Simulation summary

full-Heusler TaRu<sub>2</sub>Al by PET-OMAD-S (machine-learned potential) → lowest optical-branch frequency at the BZ center (negative for an imaginary mode) 176.6 cm⁻¹, average linear CTE at room temperature 6.474 10⁻⁶/K, heat-capacity-weighted average of the mode Grüneisen parameters at room temperature 1.751, heat capacity at room temperature under constant pressure 91.64 J/(mol K), absolute entropy at 298.15 K 107.16 J/(mol K)
D022 NbAl<sub>3</sub> (space group I4/mmm) by GGA-PBEsol → lowest optical-branch frequency at the BZ center (negative for an imaginary mode) 173.6 cm⁻¹, average linear CTE at room temperature 8.753 10⁻⁶/K, α<sub>⊥c</sub>(300 K) 8.187 10⁻⁶/K, linear thermal expansion coefficient parallel to the c axis at room temperature 9.886 10⁻⁶/K, heat-capacity-weighted average of the mode Grüneisen parameters at room temperature 1.513, heat capacity at room temperature under constant pressure 88.48 J/(mol K)